1. ordered CaTe0.5Se0.5 (space group #166): r²SCAN+rVV10 hydrostatic pressure coefficient of the energy gap -62.3 meV/GPa, calculated slope of Eg versus the natural logarithm of volume 2.93 eV, calculated V(∂Eg^dir/∂V) 1.57 eV, inverse volume compressibility 47.0 GPa
2. tetragonal V3B2(100)/cubic AlSb(110) interface: r²SCAN+rVV10 (remark: this method failed a lab check: work of separation) W_sep 2.94 J/m^2
3. HgZn3Se3Te (space group P3m1): Stillinger-Weber (force field) mean atomic volume 25.2 A^3/atom
4. ordered ScIn0.5Ga0.5O3 (space group #146), -0.75% uniaxial deformation along [11-20]: DFT (PBEsol) energy relative to the unstrained structure 0.449 meV atom⁻¹, σ_uniaxial (tensile > 0) -1.511 GPa
5. HgC4N2H4Br2 (space group Imma): r²SCAN+rVV10 energy spacing of the two uppermost valence bands 0.30 eV
6. TiW3CN3 (space group Pmm2): DFT (PBEsol) wavenumber of the lowest-lying optical phonon at the Brillouin zone centre (negative if imaginary) 114.2 cm^-1, electron-phonon mass enhancement parameter λ 0.305, electron mean free path (EMFP) at 300 K 9.396 nm
7. Ti(0001) in contact with Ti2N(101): r²SCAN+rVV10 W_sep 4.03 J/m^2, work of adhesion (lesser of the work of separation and twice the metal surface energy) 4.03 J/m^2, equilibrium wetting angle θeq 47.4 deg, interface spacing 1.65 Å
8. rock-salt YN (space group Fm-3m), interstitial H: r²SCAN, against HSE06's band edges formation energy of interstitial H⁺ with the Fermi level at the valence band maximum -0.03 eV
9. PbIr4S8 (space group #5): DFT (r2SCAN) electric field gradient Vzz at Pb 12.4 ×10²¹ V/m², Pb quadrupolar asymmetry parameter ηQ 0.87
10. ZnGa2TeS3 (space group #1): DFT (r2SCAN) (remark: signs depend on the cell's orientation) electro-optic tensor element r22 0.78 pm/V, electro-optic tensor element r23 0.66 pm/V, electro-optic tensor element r51 -0.64 pm/V, electro-optic tensor element r61 0.46 pm/V, electro-optic tensor element r62 0.36 pm/V, electro-optic tensor element r12 0.36 pm/V
11. C13H6F4I2N2S (space group #2): r²SCAN+rVV10 convex hull distance ΔE_hull 317 meV atom⁻¹, cohesion energy 5.00 eV/atom, D_calc 2.41 g/cm3, formation energy with SOC -0.237 eV/atom
12. KGa(SeO3)2 (space group #62), 300 K: DFT (r2SCAN) lattice thermal conductivity (κl) along [100] 1.4 W/m·K, κph ∥ b 3.4 W/m·K, κL along c 1.1 W/m·K
13. YSe2S (space group #63): r²SCAN+rVV10 shear modulus G 33 GPa, Young's modulus (Y) 84 GPa
14. RbOsV2O8 (space group #12): DFT (r2SCAN) mean atomic volume 16.8 A^3/atom
15. CsNa2BS3 (space group #59): r²SCAN+rVV10 convex hull distance ΔE_hull 0.0 meV atom⁻¹, cohesion energy 3.84 eV/atom, D_calc 2.77 g/cm3
16. YTiO (space group P4/nmm): PBEsol+DMFT highest long-lived on-site d-electron moment in the paramagnetic (PM) phase 0.377 μB, max. d-shell μ_inst 1.655 μB, effective mass enhancement 1.387
17. Sn3Se4Te2 (space group #164): r²SCAN+D3(BJ) D_calc 6.053 g/cm3, average nearest-neighbor distance ⟨dNN⟩ 2.777 Å, a-axis lattice constant 3.918 Å, c lattice constant 19.13 Å, ⟨dNN⟩ (Sn site, 6-fold coordination) 2.795 Å
18. Cu3FeRh4O9 (space group #187): r²SCAN+U+rVV10, by a search for non-collinear orders total magnetic moment allowing for noncollinear order 0.00 μB per formula unit
19. Hf2PtPd (space group #65): PBEsol+DMFT highest long-lived on-site d-electron moment in the paramagnetic (PM) phase 0.024 μB, max. d-shell μ_inst 0.805 μB, effective mass enhancement 1.006
20. Au3Al2(1 0 0) (space group #62), 17.9-Å-thick slab: MS-B86bl calculated band gap Eg 0.00 eV
21. SrLa3Pd8 (space group #156): DFT (r2SCAN) electric field gradient Vzz at Sr -0.43 ×10²¹ V/m², Sr quadrupolar asymmetry parameter ηQ 0.00, magnitude of the Sr quadrupole coupling constant 3.17 MHz, Sr NQR frequency ν_NQR (highest line) 0.529 MHz
22. MnFePt3Ni3 (space group #12): DFT (PBEsol) polycrystalline P-wave velocity 5.127 km/s, S-wave velocity of the polycrystalline material 2.760 km/s, Debye temperature ΘD from the average sound velocity 393.0 K
23. Sn5Se6 (space group C2/m), (131) surface, ending in Sn5Se6 over Sn5Se6: r²SCAN+rVV10 mean of the two principal surface stresses (tension positive) 0.0 N/m
24. Bi2In2Sb2S9 (space group #12): PET-OMAD-S (machine-learned potential) (remark: doubtful: it includes the strain energy of another functional's geometry) formation energy per atom -0.40 eV/atom